DFT results

Calculations on monoclinic HgAg<sub>2</sub>Br<sub>3</sub>Cl (#8) with r2SCAN+rVV10 yield a unit-cell volume of 366.0 Å³ and a number of atoms in the cell of 14. With DFT-r2SCAN, we obtain for rhombohedral CuNa<sub>7</sub>F<sub>9</sub> (#160) a volume of the unit cell (hexagonal axes) of 634.4 Å³ and a number of formula units Z of 3.